Calculated properties

DFT-HSE06 gives Ga₂AsP(100) [P4̄m2] [zincblende (110)]/CuGaSe₂(110) [I4̄2d] (remark: not checked against measurements) a ΔE_v (Ga₂AsP relative to CuGaSe₂) of 0.11 eV and a ΔE_c (Ga₂AsP relative to CuGaSe₂) of 0.50 eV.